Simulation summary

[r2SCAN] BaRhBi (Pnma): ρ = 9.18 g/cm³, energy above the convex hull of competing phases = 165 meV atom⁻¹, atomisation energy per atom = 3.83 eV per atom, N(EF) = 0.65 per eV per atom